{"compound": "SrRh₂Bi₂", "space_group": "P2₁/m, no. 11", "method": "HSE06 hybrid DFT", "calculated bandgap energy [eV]": 0.0}
{"compound": "NaScCdH₆", "space_group": "P6̄, no. 174", "method": "DFT (PBEsol)", "harmonic average of the effective mass of holes over crystal directions [mₑ]": 1.675, "Hill shear modulus [GPa]": 24.94, "E_Hill [GPa]": 63.09, "VRH Poisson's ratio": 0.265, "polycrystalline longitudinal sound velocity [km/s]": 4.683}
{"compound": "Zr₃SnO₈", "space_group": "I4̄2m, no. 121", "method": "r2SCAN meta-GGA", "minimum Sn–O interatomic distance [Å]": 1.98, "minimum Zr–O interatomic distance [Å]": 2.07}
{"compound": "CaFe₂Si₂", "space_group": "I4/mmm, no. 139", "system": "at a pressure of 2 GPa", "method": "SCAN", "density of states within about 0.2 eV of the Fermi energy [states/eV per atom]": 0.406, "DOS spin polarization near E_F [%]": 50.86, "maximum local spin moment [μ_B]": 2.167}
{"compound": "Li₂HgSiS₃Se", "space_group": "Cm, no. 8", "system": "Cm atomic arrangement with 50% mixed pairs", "method": "HSE06 hybrid DFT", "crystallographic density D_x [g/cm³]": 3.982, "average nearest-neighbour interatomic distance [Å]": 2.272, "cell length a [Å]": 10.67, "unit cell dimension b [Å]": 8.082, "c [Å]": 8.078, "∠(a, c) of the conventional cell [deg]": 90.68}
{"compound": "Tl3PaSe4", "space_group": "Cmmm", "method": "HSE06 hybrid DFT", "calculated bandgap energy [eV]": 0.9}
{"compound": "BaGdCuTe₂Se", "space_group": "Cmcm, no. 63", "method": "r²SCAN+rVV10", "average spin moment per Gd atom including induced moments [μ_B]": 7}
{"compound": "CsScP₂Se₂S₅", "space_group": "C2, no. 5", "method": "r²SCAN+rVV10", "calculated bandgap energy [eV]": 2.0}
{"compound": "Y₅Co₂Ag", "space_group": "I4/mcm, no. 140", "method": "r2SCAN meta-GGA", "crystallographic density D_x [g/cm³]": 5.79}
{"compound": "Sr2InAlS5", "space_group": "Cmc21", "method": "r2SCAN meta-GGA", "G [GPa]": 20.4, "Young's modulus of elasticity [GPa]": 54.1, "ν": 0.32, "crystallographic density D_x [g/cm³]": 3.77, "modulus of hydrostatic compression [GPa]": 49.7, "Ranganathan–Ostoja-Starzewski anisotropy index": 4.8}
{"compound": "ZrCo₂Al", "space_group": "Pm3̄m, no. 221", "method": "MACE-MPA-0 (machine-learned potential)", "Hill shear modulus [GPa]": 51.72, "E_Hill [GPa]": 139.8, "ω_max(Γ) of the simulation cell [1/cm]": 301.3, "total-energy difference E − E(ordered Fm3̄m) [meV per atom]": 99.23, "VRH Poisson's ratio": 0.351, "polycrystalline longitudinal sound velocity [km/s]": 5.665}
{"compound": "Ag₂MgSiS₄", "space_group": "I4̄, no. 82", "system": "holes", "method": "HSE06 + spin-orbit coupling", "thermoelectric power at room temperature and a carrier density of 1e+18 cm⁻³ [μV K⁻¹]": 635, "thermoelectric power at room temperature and a carrier density of 1e+19 cm⁻³ [μV K⁻¹]": 437, "thermoelectric power at room temperature and a carrier density of 1e+20 cm⁻³ [μV K⁻¹]": 249, "thermoelectric power at room temperature and a carrier density of 1e+21 cm⁻³ [μV K⁻¹]": 105}